We ran DFT (r2SCAN) on tetragonal calcium uranium nitride (Ca3UN4) (space group I4/mmm) and found that its volume of the conventional unit cell (Z = 2) is 235.5 Å³.
We ran hybrid DFT (HSE06) on hexagonal lanthanum yttrium indium oxide (LaY2In3O9) (space group P63cm) and found that its volume of the conventional unit cell is 433.8 Å³ and its number of formula units Z is 2.
When hexagonal intermetallic Au6ZnGa (space group P-6m2) is calculated with DFT (PBEsol), the volume of the conventional unit cell is 133.1 Å³ and the number of atoms in the cell is 8.
We ran DFT-LDA on cubic KAgNaIrH6 (space group F-43m) and found that its volume of the conventional unit cell is 414.1 Å³, its number of formula units Z is 4 and its volume per atom is 10.35 Å³.
We ran hybrid DFT (HSE06) on monoclinic InGa3Sb3As (space group Pm) and found that its volume of the conventional unit cell is 230.3 Å³ and its number of formula units Z is 1.
When tetragonal cobalt zirconium silicide (Co2ZrSi2) (space group I4/mmm) is calculated with SevenNet-l3i5 (machine-learned potential), the volume of the conventional unit cell (Z = 2) is 135.8 Å³ and the volume per atom is 13.58 Å³.
When Ta4MoPd (space group P4/mmm) is calculated with DFT (PBEsol), the volume of the conventional unit cell (6 atoms) is 100.5 Å³.
We ran DFT (r2SCAN) on monoclinic Y2GeO5 (space group P21/c) and found that its volume of the conventional unit cell (32 atoms) is 430.4 Å³.
We ran DFT (r2SCAN) on tetragonal indium aluminum gallium selenide (In2AlGaSe4) (space group I-42m) and found that its volume of the conventional unit cell is 412.0 Å³ and its number of atoms in the cell is 16.
When monoclinic intermetallic FeRh3Bi8 (space group Cm) is calculated with r2SCAN+rVV10, the volume of the conventional unit cell (24 atoms) is 587.0 Å³.
When NaPbAcCl6 (space group P42nm) is calculated with r2SCAN+rVV10, the volume of the conventional unit cell (Z = 2) is 574.7 Å³.
When Ba3AlN3 (space group P63/m) is calculated with PET-OMat-S+D3(BJ) (machine-learned potential), the volume of the conventional unit cell (14 atoms) is 318.8 Å³ and the volume per atom is 22.77 Å³.
When NiV2O6 (space group P42/mnm) is calculated with r2SCAN+U, the volume of the conventional unit cell is 176.2 Å³ and the number of atoms in the cell is 18.
We ran DFT (r2SCAN) on monoclinic francium neptunium oxide (FrNp2O7) (space group P2/m) and found that its volume of the conventional unit cell (Z = 1) is 188.5 Å³.
When rhombohedral tin bromide (SnBr3) (space group R-3) is calculated with rev-vdW-DF2, the volume of the conventional unit cell (hexagonal axes, Z = 6) is 942.7 Å³.
We ran MACE-MPA-0 (machine-learned potential) on tetragonal iron arsenide (Fe2As) (space group P4/nmm) and found that its volume of the conventional unit cell (6 atoms) is 77.88 Å³.
When epsilon-TaN (space group P-62m) is calculated with DFT (PBE), the volume of the conventional unit cell is 69.29 Å³ and the number of atoms in the cell is 6.
When orthorhombic Ca2SiO4 (space group Pbam) is calculated with SevenNet-0 (machine-learned potential), the volume of the conventional unit cell is 157.7 Å³ and the number of formula units Z is 2.
We ran DFT (r2SCAN) on tetragonal potassium gold sulfide (K2Au4S3) (space group P-421m) and found that its volume of the conventional unit cell is 457.6 Å³, its number of atoms in the cell is 18 and its volume per atom is 25.42 Å³.
We ran optB88-vdW on monoclinic SiGe (space group Cm) and found that its volume of the conventional unit cell (16 atoms) is 369.3 Å³.
We ran r2SCAN+rVV10 on rhombohedral intermetallic MgSn2 (space group R-3m) and found that its volume of the conventional unit cell (hexagonal axes, Z = 3) is 244.9 Å³ and its volume per atom is 27.22 Å³.
We ran optPBE-vdW on tetragonal tungsten selenide (W5Se2) (space group I4/mmm) and found that its volume of the conventional unit cell is 252.9 Å³ and its number of formula units Z is 2.
When MgHgTe2 (space group I-42d) is calculated with r2SCAN+rVV10, the volume of the conventional unit cell is 547.2 Å³, the number of atoms in the cell is 16 and the volume per atom is 34.20 Å³.
When monoclinic nickel chromium selenide (Ni2CrSe3) (space group P21/m) is calculated with r2SCAN+rVV10, the volume of the conventional unit cell is 222.4 Å³, the number of formula units Z is 2 and the volume per atom is 18.53 Å³.